Calculations on Ag2Pt(NH3)4(C2O4)2 (P21/c) with r2SCAN+rVV10 yield an energy above hull of 149 meV/atom, a cohesive energy of 4.32 eV/atom, a density of 3.57 g/cm³ and a formation energy with spin-orbit coupling of -0.661 eV/atom.
With r2SCAN+U+rVV10 shifted to the HSE06 gap, we obtain for CaAg2MnBr6 (R-3) a refractive index at 589 nm (across c) of 2.01 and a refractive index at 589 nm (along c) of 1.99.
Calculations on electron carriers in K2Cu2GeS4 (P2/c) with r2SCAN+SOC yield a highest power factor over relaxation time (300 K) of 4.9 ×10¹⁰ W/(m K² s), a highest power factor over relaxation time (600 K) of 8.7 ×10¹⁰ W/(m K² s) and a highest power factor over relaxation time (900 K) of 12 ×10¹⁰ W/(m K² s).
With DFT-r2SCAN, we obtain for Pb3SnS4 (P4/mmm) (chemically ordered, Pm-3m) a volume of 26 Å³/atom.
Calculations on Ta4W3 (Cm) with DFT-r2SCAN yield a bulk modulus of 246 GPa.
With r2SCAN+rVV10, we obtain for Ir(110) deposited on PbTi3O7(100) (remark: this method failed a lab check: work of separation) a work of separation of 1.30 J/m².
Calculations on Sc4CoPd2Zn (R-3m) with r2SCAN+rVV10 yield a volume of 17 Å³/atom.
With DFT-r2SCAN, we obtain for Y2Ru2Si (C2/c) a mean Bader charge (Y) of 1.60 e, a mean Bader charge (Ru) of -1.55 e and a mean Bader charge (Si) of -0.10 e.